{"compound": "C26H20Eu2N4O18", "space_group": "P-1", "method": "r²SCAN+rVV10", "elastic modulus c45 [GPa]": -0.1, "elastic modulus c46 [GPa]": -6.9, "elastic modulus c56 [GPa]": 0.9}
{"compound": "Ca2 In3 Ir1", "space_group": "No. 194", "method": "r2SCAN", "elastic modulus c11 [GPa]": 115, "elastic modulus c12 [GPa]": 45.4, "elastic modulus c13 [GPa]": 44.2, "elastic modulus c33 [GPa]": 162, "elastic modulus c44 [GPa]": 50.4}
{"compound": "F1 Mg1 Nb1 O3", "space_group": "No. 12", "method": "r2SCAN", "elastic modulus c44 [GPa]": 40.8, "elastic modulus c55 [GPa]": 34.1, "elastic modulus c66 [GPa]": 25.2, "elastic modulus c15 [GPa]": 7.5, "elastic modulus c25 [GPa]": 1.2, "elastic modulus c35 [GPa]": -6.5}
{"compound": "Er3Ni6Ga2", "space_group": "Im-3m", "method": "r2SCAN", "elastic modulus c11 [GPa]": 176, "elastic modulus c12 [GPa]": 86.2, "elastic modulus c44 [GPa]": 75.3}
{"compound": "Ir2 O1 Y6", "space_group": "No. 14", "method": "r2SCAN", "elastic modulus c11 [GPa]": 122, "elastic modulus c12 [GPa]": 60.2, "elastic modulus c13 [GPa]": 61.6, "elastic modulus c22 [GPa]": 112, "elastic modulus c23 [GPa]": 63.4, "elastic modulus c33 [GPa]": 93.1}
{"compound": "Cr1 Mg2 O6 W1", "space_group": "No. 1", "method": "r²SCAN+U", "elastic modulus c45 [GPa]": 4.2, "elastic modulus c46 [GPa]": -6.3, "elastic modulus c56 [GPa]": -8.0}
{"compound": "C20H24N2O6S2", "space_group": "No. 2", "method": "r²SCAN+rVV10", "elastic modulus c11 [GPa]": 22.1, "elastic modulus c12 [GPa]": 11.0, "elastic modulus c13 [GPa]": 8.3, "elastic modulus c22 [GPa]": 22.4, "elastic modulus c23 [GPa]": 8.8, "elastic modulus c33 [GPa]": 23.3}
{"compound": "B1 K1 O6 Si2", "space_group": "No. 19", "method": "r2SCAN", "elastic modulus c44 [GPa]": 42.2, "elastic modulus c55 [GPa]": 53.8, "elastic modulus c66 [GPa]": 46.4}
{"compound": "PdZn3", "space_group": "I4/mmm", "method": "r2SCAN", "elastic modulus c11 [GPa]": 164, "elastic modulus c12 [GPa]": 144, "elastic modulus c13 [GPa]": 96.6, "elastic modulus c33 [GPa]": 187, "elastic modulus c44 [GPa]": 69.1, "elastic modulus c66 [GPa]": 96.3}
{"compound": "TbZnSn2", "space_group": "P4/nmm", "method": "r2SCAN", "elastic modulus c11 [GPa]": 120, "elastic modulus c12 [GPa]": 51.9, "elastic modulus c13 [GPa]": 45.9, "elastic modulus c33 [GPa]": 91.1, "elastic modulus c44 [GPa]": 34.6, "elastic modulus c66 [GPa]": 56.6}
{"compound": "I3 Sc1", "space_group": "No. 148", "method": "r²SCAN+rVV10", "elastic modulus c11 [GPa]": 36.7, "elastic modulus c12 [GPa]": 9.7, "elastic modulus c13 [GPa]": 4.6, "elastic modulus c33 [GPa]": 23.4, "elastic modulus c44 [GPa]": 6.3, "elastic modulus c14 [GPa]": 0.1}
{"compound": "CaIrAs", "space_group": "I41md", "method": "r2SCAN", "elastic modulus c11 [GPa]": 147, "elastic modulus c12 [GPa]": 55.8, "elastic modulus c13 [GPa]": 102, "elastic modulus c33 [GPa]": 197, "elastic modulus c44 [GPa]": 30.8, "elastic modulus c66 [GPa]": 26.0}
{"compound": "Co1 Pt6 V2", "space_group": "No. 69", "method": "r2SCAN", "elastic modulus c11 [GPa]": 331, "elastic modulus c12 [GPa]": 172, "elastic modulus c13 [GPa]": 208, "elastic modulus c22 [GPa]": 342, "elastic modulus c23 [GPa]": 171, "elastic modulus c33 [GPa]": 335}
{"compound": "C10H13NaO9", "space_group": "P-1", "method": "r²SCAN+rVV10", "elastic modulus c11 [GPa]": 34.7, "elastic modulus c12 [GPa]": 17.2, "elastic modulus c13 [GPa]": 12.9, "elastic modulus c22 [GPa]": 23.4, "elastic modulus c23 [GPa]": 9.3, "elastic modulus c33 [GPa]": 41.4}
{"compound": "Cd1 Te2 Zn1", "space_group": "No. 115", "method": "r²SCAN+rVV10 and r²SCAN", "elastic modulus c11 [GPa]": 75.7, "elastic modulus c12 [GPa]": 25.1, "elastic modulus c13 [GPa]": 39.9, "elastic modulus c33 [GPa]": 63.9, "elastic modulus c44 [GPa]": 24.3, "elastic modulus c66 [GPa]": 11.2}
{"compound": "C10H21Br2N3", "space_group": "No. 4", "method": "r²SCAN+rVV10", "elastic modulus c44 [GPa]": 4.4, "elastic modulus c55 [GPa]": 3.4, "elastic modulus c66 [GPa]": 6.4, "elastic modulus c15 [GPa]": 2.0, "elastic modulus c25 [GPa]": -0.3, "elastic modulus c35 [GPa]": 1.1}